Calculated properties

r²SCAN+rVV10 gives SrLiK<sub>2</sub>Cl<sub>5</sub> (Cmc2<sub>1</sub>, No. 36) an a-axis electron effective mass of 0.48 m0, a conduction-band effective mass along c of 0.75 m0 and an effective electron mass in the b direction of 11 m0.
r²SCAN+rVV10 predicts that Sb<sub>3</sub>AsSe<sub>6</sub> (P2<sub>1</sub>/m, No. 11) has an effective electron mass in the b direction of 0.14 m0, a m<sub>e</sub>* (5° from [101]) of 0.35 m0 and a m<sub>e</sub>* (2° from [10−1]) of 2.1 m0.
r2SCAN meta-GGA gives La<sub>2</sub>HAsO (I-4m2, No. 119) an effective mass of conduction electrons within the a–b plane of 0.62 m0 and a conduction-band effective mass along c of 0.49 m0.
r²SCAN+rVV10 gives NbFrCl<sub>6</sub> (C2/c, No. 15) an effective electron mass in the b direction of 4.5 m0, a conduction-band effective mass normal to the (001) plane of 4.6 m0 and an a-axis electron effective mass of 5.8 m0.
r²SCAN+rVV10 predicts that Li2CaSnBr6 (R3) has an effective mass of conduction electrons within the a–b plane of 1.0 m0 and a conduction-band effective mass along c of 1.8 m0.
r2SCAN meta-GGA predicts that CdP<sub>2</sub>O<sub>6</sub> (C2/c, No. 15) has an effective electron mass at 9° to the a direction of 0.51 m0 and a conduction-band effective mass normal to that direction of 0.52 m0.
r2SCAN meta-GGA gives ν-EuBO<sub>3</sub> an effective electron mass in the b direction of 4.8 m0 and an electron m* at 10° relative to the c axis of 35 m0.
r2SCAN meta-GGA gives ordered PbHf<sub>0.5</sub>Ti<sub>0.5</sub>O<sub>3</sub> (I4mm, No. 107) an effective mass of conduction electrons within the a–b plane of 0.73 m0 and a conduction-band effective mass along c of 36 m0.